{"compound": "Mg2WO5", "space_group": "Cmcm, no. 63", "method": "r²SCAN", "Frohlich constant for electrons": 5.19, "binding energy of the electron polaron [meV]": 297, "hole Fröhlich coupling constant": 6.04, "average LO phonon energy [meV]": 53}
{"compound": "BaSrTiO4", "space_group": "I4mm", "method": "r²SCAN", "Frohlich constant for electrons": 3.09, "binding energy of the electron polaron [meV]": 211, "average LO phonon energy [meV]": 68}
{"compound": "Ca3(BO3)As", "space_group": "P63/mmc", "method": "r²SCAN", "Frohlich constant for electrons": 1.33, "binding energy of the electron polaron [meV]": 59, "polaron-renormalized electron effective mass [m_0]": 0.38, "hole Fröhlich coupling constant": 3.13, "h⁺ polaron binding energy [meV]": 143, "hole-polaron mass m_pol [m_0]": 4.8}
{"compound": "ordered AgIn0.5Ga0.5O2", "space_group": "P-3m1, no. 164", "method": "r²SCAN", "Frohlich constant for electrons": 0.760, "binding energy of the electron polaron [meV]": 46, "polaron-renormalized electron effective mass [m_0]": 0.37, "average LO phonon energy [meV]": 60}
{"compound": "KAl3(SO4)2(OH)6", "space_group": "R-3m", "method": "r²SCAN", "Frohlich constant for electrons": 2.12, "binding energy of the electron polaron [meV]": 177, "polaron-renormalized electron effective mass [m_0]": 0.76, "hole Fröhlich coupling constant": 4.79, "h⁺ polaron binding energy [meV]": 421, "average LO phonon energy [meV]": 81}
{"compound": "BaI2·2H2O", "space_group": "C2/c, no. 15", "method": "r²SCAN", "Frohlich constant for electrons": 3.03, "binding energy of the electron polaron [meV]": 58, "polaron-renormalized electron effective mass [m_0]": 0.57, "hole Fröhlich coupling constant": 6.94, "average LO phonon energy [meV]": 18}
{"compound": "SrZn2As2", "space_group": "P-3m1", "method": "r²SCAN", "Frohlich constant for electrons": 0.427, "binding energy of the electron polaron [meV]": 11, "polaron-renormalized electron effective mass [m_0]": 0.19, "hole Fröhlich coupling constant": 0.480, "h⁺ polaron binding energy [meV]": 13, "hole-polaron mass m_pol [m_0]": 0.33}
{"compound": "Cu2BeSiTe4", "space_group": "I-42m, no. 121", "method": "r²SCAN+rVV10 and r²SCAN", "Frohlich constant for electrons": 0.090, "binding energy of the electron polaron [meV]": 3.7, "polaron-renormalized electron effective mass [m_0]": 0.27, "hole Fröhlich coupling constant": 0.107, "h⁺ polaron binding energy [meV]": 4.4, "hole-polaron mass m_pol [m_0]": 0.32}
{"compound": "lead zirconate", "space_group": "R-3, no. 148", "method": "r²SCAN+rVV10 and r²SCAN", "Frohlich constant for electrons": 2.31, "binding energy of the electron polaron [meV]": 159, "polaron-renormalized electron effective mass [m_0]": 1.7, "hole Fröhlich coupling constant": 2.17, "h⁺ polaron binding energy [meV]": 148, "hole-polaron mass m_pol [m_0]": 1.4}
{"compound": "Ba3Al10GeO20", "space_group": "C2/m, no. 12", "method": "r²SCAN", "Frohlich constant for electrons": 2.43, "binding energy of the electron polaron [meV]": 147, "polaron-renormalized electron effective mass [m_0]": 0.68, "hole Fröhlich coupling constant": 7.53, "average LO phonon energy [meV]": 59}
{"compound": "SrSn2Te3", "space_group": "P-3m1, no. 164", "method": "r²SCAN+rVV10 and r²SCAN", "Frohlich constant for electrons": 0.810, "binding energy of the electron polaron [meV]": 12, "polaron-renormalized electron effective mass [m_0]": 0.23, "hole Fröhlich coupling constant": 0.735, "h⁺ polaron binding energy [meV]": 11, "hole-polaron mass m_pol [m_0]": 0.19}
{"compound": "Zr3WN6", "space_group": "Cmc2_1, no. 36", "method": "r²SCAN", "Frohlich constant for electrons": 1.09, "binding energy of the electron polaron [meV]": 80, "polaron-renormalized electron effective mass [m_0]": 1.2, "hole Fröhlich coupling constant": 1.78, "h⁺ polaron binding energy [meV]": 129, "average LO phonon energy [meV]": 72}
{"compound": "anhydrite (CaSO4)", "space_group": "Cmcm", "method": "r²SCAN", "Frohlich constant for electrons": 2.69, "binding energy of the electron polaron [meV]": 168, "polaron-renormalized electron effective mass [m_0]": 0.91, "hole Fröhlich coupling constant": 7.86, "average LO phonon energy [meV]": 60}
{"compound": "CeH2CP2O6", "space_group": "C2/m", "method": "r²SCAN+U", "Frohlich constant for electrons": 19.0, "average LO phonon energy [meV]": 57}
{"compound": "PrHo3S6", "space_group": "P2_1/m, no. 11", "method": "r²SCAN", "Frohlich constant for electrons": 1.54, "binding energy of the electron polaron [meV]": 59, "polaron-renormalized electron effective mass [m_0]": 0.95, "hole Fröhlich coupling constant": 1.63, "h⁺ polaron binding energy [meV]": 62, "hole-polaron mass m_pol [m_0]": 1.0}
{"compound": "Na5Nd4Si4O16F", "space_group": "I-4, no. 82", "method": "r²SCAN", "Frohlich constant for electrons": 3.07, "binding energy of the electron polaron [meV]": 167, "polaron-renormalized electron effective mass [m_0]": 1.0, "hole Fröhlich coupling constant": 14.0, "average LO phonon energy [meV]": 52}